According to r2SCAN, InPt3Nb12 (#47) has an E_f of -0.36 eV/atom.